Within HSE06 hybrid DFT, TiAl3MgN5 (No. 156) is found to have a magnetic moment of 0.00 Bohr magnetons per atom.
MnLiO3 (No. 12) was studied in HSE06 hybrid DFT, where its computed E_gap equals 2.48 eV.
NiPtRu2 (No. 187) was studied in PET-OMAD-S (machine-learned potential), where its modulus of rigidity (Hill average) equals 109.1 GPa, its Hill Young's modulus E_H equals 290.2 GPa, its elastic stiffness coefficient c11 equals 448.6 GPa, its elastic stiffness coefficient c12 equals 229.5 GPa, its elastic stiffness coefficient c13 equals 184.1 GPa and its elastic stiffness coefficient c33 equals 468.9 GPa.
Within optB86b-vdW, H5O2I (No. 12) is found to have an atomic volume of 13.1 Å³ per atom.